Computed values

Within optPBE-vdW, FeRh$_{3}$Al$_{2}$ (P4/mmm) is found to have a density of states within about 0.2 eV of the Fermi level of 0.549 states/eV per atom, a spin polarisation near the Fermi level of -66.68 %, a shear modulus (Hill average) of 87.18 GPa, a Young's modulus (Hill average) of 226.9 GPa, an elastic constant C11 of 279.3 GPa and an elastic constant C12 of 139.1 GPa.
Holes in Sr2Sc2O5 (C2/m) was studied in r2SCAN with spin–orbit coupling, where its Seebeck coefficient at 600 K (doping 1e+18 per cm³) equals 744 μV/K, its Seebeck coefficient at 600 K (doping 1e+19 per cm³) equals 546 μV/K, its Seebeck coefficient at 600 K (doping 1e+20 per cm³) equals 350 μV/K and its Seebeck coefficient at 600 K (doping 1e+21 per cm³) equals 168 μV/K.
Ca$_{i}^{0}$ in Ca$_{6}$VO$_{8}$ (I4/mmm) (cell size N$_{atoms}$ = 30) was studied in PBEsol+DMFT, where its largest lasting moment of a d shell in the paramagnet equals 1.967 μB and its largest instantaneous moment of a d shell equals 2.169 μB.
Within r2SCAN, Sr$_{3}$Pd$_{3}$Sb (Cmcm) is found to have a volume of 26 Å³ per atom.
Within r2SCAN, SrMg$_{6}$Ge$_{2}$ (P4/mmm) is found to have a mean Bader basin volume (Sr) of 20.5 Å³, a mean Bader basin volume (Mg) of 17.1 Å³ and a mean Bader basin volume (Ge) of 42.4 Å³.
Within HSE06 with spin–orbit coupling, n-type carriers in SrCuP (P6$_{3}$/mmc) is found to have a Seebeck coefficient at 900 K (doping 1e+18 per cm³) of 88 μV/K, a Seebeck coefficient at 900 K (doping 1e+19 per cm³) of -32 μV/K, a Seebeck coefficient at 900 K (doping 1e+20 per cm³) of -275 μV/K and a Seebeck coefficient at 900 K (doping 1e+21 per cm³) of -128 μV/K.
amorphous Hf$_{0.83}$W$_{0.17}$O$_{x}$ was studied in r2SCAN+rVV10 (remark: a learned potential made the glass; this method failed its lab check; its conductivities tend to be low), where its Allen-Feldman thermal conductivity at 300 K equals 0.703 W/(m K) and its thermal diffusivity at 300 K equals 0.302 mm²/s.
PaMn$_{2}$Si$_{2}$C (P4/mmm) was studied in r2SCAN, where its states at Fermi level with spin-orbit coupling equals 0.59 per eV per atom.
Within r2SCAN, Au$_{8}$Sn$_{3}$Bi$_{3}$ (C2/m) is found to have an electrons per atom (filled shells, Au 5d) of 9.7, a band centre from the Fermi level (filled shells, Au 5d) of -4.71 eV, an electrons per atom (filled shells, Sn 5s) of 1.7, a band centre from the Fermi level (filled shells, Sn 5s) of -7.07 eV, an electrons per atom (filled shells, Sn 5p) of 2.6 and a band centre from the Fermi level (filled shells, Sn 5p) of -3.47 eV.
Fe$_{4}$Ni$_{3}$ (P6/mmm) was studied in r2SCAN, where its wavelength (dip in reflectance) equals 550 nm and its reflectance (dip in reflectance) equals 58 %.
ScIn$_{2}$AlN$_{4}$ (Cmmm) ([001] axis strained uniaxially by -3%) was studied in LDA, where its volume equals 11 Å³ per atom.
Within r2SCAN, the (111) face of ZrMoO$_{4}$ (I4$_{1}$/amd) is found to have a surface energy of 1.2 J/m².
weberite Na$_{2}$CuInF$_{7}$ was studied in r2SCAN, where its electron density of states mass equals 12 m_e, its effective density of conduction states at 300 K equals 1e+21 per cm³, its distance to the next conduction band of its spin equals 0.00 eV, its hole mass equals 22 m_e, its hole density of states mass equals 12 m_e and its effective density of valence states at 300 K equals 9.9e+20 per cm³.
Within r2SCAN+D3(BJ), In$_{2}$Ga$_{2}$TeS$_{5}$ (Cm) is found to have a density of 4.534 g/cm³, a mean distance to the nearest neighbour of 2.361 Å, a lattice constant a of 19.91 Å, a lattice constant b of 3.885 Å, a lattice constant c of 6.223 Å and a β of the conventional cell of 90.75 °.
NbNiZn (P63/mmc) was studied in r2SCAN, where its reflectance (450 nm) equals 61 %, its reflectance (550 nm) equals 64 %, its reflectance (633 nm) equals 64 % and its reflectance (650 nm) equals 63 %.
Na$_{2}$PtBr$_{6}$ (R-3) was studied in r2SCAN+rVV10, where its field gradient Vzz (Na) equals 0.37 ×10²¹ V/m², its field gradient's asymmetry (Na) equals 0.00, its quadrupole coupling size (Na) equals 0.925 MHz, its highest NQR line (Na) equals 0.463 MHz, its field gradient Vzz (Br) equals 54.9 ×10²¹ V/m² and its field gradient's asymmetry (Br) equals 0.06.